Computed values

According to r2SCAN, tetragonal MgAg$_{2}$Sb in I4/mmm, #139 has a reflectance at a wavelength of 450 nm of 54 %, a reflectance at a wavelength of 550 nm of 53 %, a reflectance at a wavelength of 633 nm of 59 % and a reflectance at a wavelength of 650 nm of 60 %.
At the r2SCAN level, monoclinic OsHBr$_{6}$ in C2/m, #12 (2 GPa) shows a magnetization M of 0.00 μB/atom.